At the HSE06 hybrid DFT level, BiGaF6 (space group #148) shows a calculated smallest direct gap of 6.67 eV, a calculated band gap with SOC of 5.68 eV and a calculated SOC-corrected minimum direct gap of 5.94 eV.

According to r²SCAN, with independent particles, NaSr3IrO6 (space group #167) has a k_film(248 nm) of 0.14 and a film refractive index at 248 nm of 2.41.

At the GGA-PBEsol level, V4AuSiC2 (space group #187) shows a calculated bandgap energy of 0.0 eV.

At the r²SCAN+rVV10 level, chalcopyrite NaPN2 (110) (space group #122) shows a surface ionization energy of 5.5 eV.

At the r²SCAN+rVV10 level, InSnS2Br (space group #11) shows a number of electrons in occupied 5s states per In atom of 0.9, an occupied In 5s band center relative to the valence band maximum of -6.30 eV, a number of electrons in occupied 5p states per In atom of 1.5, a number of electrons in occupied 5s states per Sn atom of 1.8, an occupied Sn 5s band center relative to the valence band maximum of -4.72 eV and a number of electrons in occupied 5p states per Sn atom of 1.6.

According to r²SCAN+rVV10, Bi3IrS6 (space group #11) has a number of electrons in occupied 6s states per Bi atom of 1.9, an occupied Bi 6s band center relative to the valence band maximum of -10.68 eV, a number of electrons in occupied 6p states per Bi atom of 2.3, a number of electrons in occupied 5d states per Ir atom of 7.6, an occupied Ir 5d band center relative to the valence band maximum of -2.85 eV and a number of electrons in occupied 3p states per S atom of 4.6.

According to r²SCAN+rVV10, RbAmPo2 (space group #166) has a net magnetic moment μ of 0.0 μB per atom.

At the r²SCAN+rVV10 and r²SCAN level, Ga2TeSe2 (space group Cc) (remark: signs depend on the cell's orientation) shows a piezo constant e31 of 0.01 C/m2, a piezo constant e32 of -0.14 C/m2, a piezo constant e33 of 0.28 C/m2 and a piezo constant e35 of -0.02 C/m2.

According to r2SCAN meta-GGA, TiPd2Pt (space group #123) has a ρλ figure of merit along the worst transport axis of 43.2 ×10⁻¹⁶ Ω m².

According to GGA-PBEsol, Ta3Nb7 (space group #12) (-0.5% biaxial strain in the (010) plane) has a DOS within ~0.2 eV of EF of 1.409 states/eV per atom, a strain energy Es of 0.578 meV per atom and a direction-averaged in-plane stress σip (positive for tension) of -1.177 GPa.

At the r2SCAN meta-GGA level, Ti2MnCoPt2Ga2 (space group #115) shows a net magnetic moment μ of 0.2 μB per atom.

According to GGA-PBEsol, Sc2TiAs3 (space group I4/mmm) has a DOS within ~0.2 eV of EF of 0.410 states/eV per atom.